{"compound": "SnSiS2Se2", "space_group": "C2", "method": "PET-OMAD-S (machine-learned potential)", "average volume per atom [Å^3/atom]": 26.4}
{"compound": "tetragonal NaAmNb4O12 (sodium americium niobium oxide)", "space_group": "#139", "method": "r2SCAN", "magnetic moment per atom [μB/atom]": 0.33}
{"compound": "tetragonal Sr2Ca2Bi2O (strontium calcium bismuth oxide)", "space_group": "#139", "method": "HSE06", "calculated band-gap energy [eV]": 1.35}
{"compound": "trigonal Ir-Ni compound Ir2Ni", "space_group": "#164", "system": "under uniaxial strain of +1% in the [11-20] direction", "method": "LDA", "magnetic moment per atom [μB/atom]": 0.00}
{"compound": "half-Heusler TiPtGe", "space_group": "F-43m", "system": "Mo substituting for Ge, 25% Mo", "method": "PBEsol", "remark": "doubtful: the moment doesn't fit the electron count, so bands are partly filled on this k-mesh", "calculated electronic gap between occupied and empty levels [eV]": 0.000}
{"compound": "monoclinic InNbO4 (indium niobium oxide)", "space_group": "#13", "method": "Boltzmann equation in r2SCAN", "off-diagonal fraction κ_OD/κ_L at 300 K (BTE, r2SCAN) [%]": 4.00, "κ_L anisotropy (max/min) at 300 K from the r²SCAN phonon BTE": 1.80, "minimum over directions of the lattice thermal conductivity κ_l at 300 K from r2SCAN Boltzmann transport [W m⁻¹ K⁻¹]": 6.86, "mean relative spectral width of the phonon modes at 300 K from Boltzmann transport theory at the r²SCAN level [%]": 1.70, "direction-averaged lattice contribution to the thermal conductivity at 300 K from Boltzmann transport theory at the r2SCAN level [W m⁻¹ K⁻¹]": 9.78, "mean phonon thermal conductivity κ_ph at 300 K and 20 nm grain size calculated with the r2SCAN functional [W m⁻¹ K⁻¹]": 4.12}
{"compound": "orthorhombic Sr-Au-Sn compound Sr2AuSn3", "space_group": "#69", "method": "r2SCAN", "Fermi-level DOS projected onto Sr 4d orbitals (per eV per Sr atom)": 0.27, "Fermi-level DOS projected onto Au 5d orbitals (per eV per Au atom)": 0.046, "Fermi-level DOS projected onto Sn 5s orbitals (per eV per Sn atom)": 0.017, "Fermi-level DOS projected onto Sn 5p orbitals (per eV per Sn atom)": 0.22}
{"compound": "orthorhombic Ge1 S2 Sc3", "space_group": "#71", "method": "r2SCAN", "vibrational Helmholtz energy A_vib at 50 K [meV/atom]": 40, "vibrational Helmholtz energy A_vib at 100 K [meV/atom]": 38, "vibrational Helmholtz energy A_vib at 200 K [meV/atom]": 25, "vibrational Helmholtz energy A_vib at 298 K [meV/atom]": 2, "vibrational Helmholtz energy A_vib at 600 K [meV/atom]": -110, "vibrational Helmholtz energy A_vib at 1000 K [meV/atom]": -317}